DFT results

## NdZnAsO (P4/nmm), (103)-oriented surface
r2SCAN meta-GGA results
remark: may be polar
E_surf: 0.9 J m⁻²

## Ti5CN4 (I4/mmm), (110)-oriented surface, 8.4 Å film
HSE06 hybrid DFT results
remark: doubtful: it includes the strain energy of another functional's geometry
E_surf: 1.5 J m⁻²

## Na9Li3BiNb3O16 (R3m), (02-21)-oriented surface
r2SCAN meta-GGA results
E_surf: 0.5 J m⁻²

## TiCrP (P-62m), (10-10)-oriented surface, outermost layer Ti, subsurface P
r2SCAN meta-GGA results
E_surf: 2.3 J m⁻²

## BeGa2S4 (I-42m), (101) surface
r2SCAN meta-GGA results
E_surf: 0.7 J m⁻²

## Y6Pt7Cu (R-3), (10-10)-oriented surface
r2SCAN meta-GGA results
E_surf: 1.2 J m⁻²

## CdZn2STe2 (P3m1), (11-20)-oriented surface, 6.4 Å film
HSE12 results
remark: doubtful: it includes the strain energy of another functional's geometry
E_surf: 0.3 J m⁻²

## NaYTl2Cl6 (R-3), (11-20)-oriented surface, 11.3 Å film
r²SCAN+SOC results
remark: doubtful: it includes the strain energy of another functional's geometry
E_surf: 0.3 J m⁻²

## La3MoO6 (R-3), (21-34)-oriented surface
r²SCAN+U results
E_surf: 1.0 J m⁻²

## ScVO4 (P2/c), (010) surface, 5.2 Å film
r²SCAN+rVV10 results
E_surf: 0.4 J m⁻²

## Zr3Tc2Tl (P4/mmm), (001)-oriented surface
r2SCAN meta-GGA results
E_surf: 1.2 J m⁻²

## Li2Zn5TiS8 (P-4), (120)-oriented surface
r2SCAN meta-GGA results
E_surf: 0.7 J m⁻²

## Sc3ZrO (Cm), (201)-oriented surface
r2SCAN meta-GGA results
E_surf: 1.5 J m⁻²

## Sc4HfSiO4(AsO4)4 (I41/a), (110)-oriented surface
r2SCAN meta-GGA results
E_surf: 0.9 J m⁻²

## Nb5Te4 (I4/m), (110)-oriented surface
r²SCAN+rVV10 results
E_surf: 0.6 J m⁻²

## La6SiSe3S2 (C2/m), (11-2)-oriented surface, outermost layer La6SiSe3S2, subsurface La6SiSe3S2
r²SCAN+rVV10 results
E_surf: 0.8 J m⁻²

## Pd2AuAg2In2 (C2/m), (100)-oriented surface, 9.1 Å film
r2SCAN meta-GGA results
remark: doubtful: the cells may differ in a second way, such as a distortion that only some of them made, so their differences needn't come from the stated change
E_surf: 1.0 J m⁻²

## Li4Sn3 (Immm), (001)-oriented surface
r2SCAN meta-GGA results
E_surf: 0.4 J m⁻²

## CuMn(PO4)2 (P21/m), (010)-oriented surface, outermost layer O, subsurface O, CuMnP2O4 and 2 O
r2SCAN meta-GGA results
E_surf: 0.4 J m⁻²

## TiMn2 (P63/mmc), (21-30) surface
r2SCAN meta-GGA results
E_surf: 2.2 J m⁻²

## LuPd7 (Fm-3m), (100)-oriented surface
r2SCAN meta-GGA results
E_surf: 1.7 J m⁻²

## stephanite (Ag5SbS4), (100)-oriented surface, outermost layer S, subsurface 2 Ag
r2SCAN meta-GGA results
E_surf: 0.2 J m⁻²

## Nb3N (Pnma), (121)-oriented surface
r2SCAN meta-GGA results
E_surf: 2.6 J m⁻²

## CaSnN2 (I-42d), (001) surface
r²SCAN+rVV10 results
remark: may be polar
E_surf: 1.4 J m⁻²

## double perovskite Sr2NiTeO6 (C2/m), (001) surface, ending in half a plane of Ni over O
r²SCAN+U results
E_surf: 1.2 J m⁻²

## BiSiTe3 (P-31m), (0001) surface, ending in 3 Te over Si
r²SCAN+rVV10 results
E_surf: 0.1 J m⁻²

## NbRh8 (I4/mmm), (001)-oriented surface, 5.7 Å film
r²SCAN+rVV10 results
E_surf: 3.1 J m⁻²

## Mg6GaGe2 (P-62m), (20-21) surface
r2SCAN meta-GGA results
E_surf: 0.8 J m⁻²

## Mg3ZnTe4 (I-42m), (110)-oriented surface
r2SCAN meta-GGA results
E_surf: 0.4 J m⁻²

## RbCdInBi2 (P2/m), (201) surface
r²SCAN+rVV10 results
E_surf: 0.3 J m⁻²

## Nb5Sb4 (I4/m), (110) surface
DFT (PBEsol) results
E_surf: 0.9 J m⁻²

## Mg3ZnAl (C2/m), (110)-oriented surface, 8.3 Å film
HSE06 hybrid DFT results
remark: doubtful: it includes the strain energy of another functional's geometry
E_surf: 0.7 J m⁻²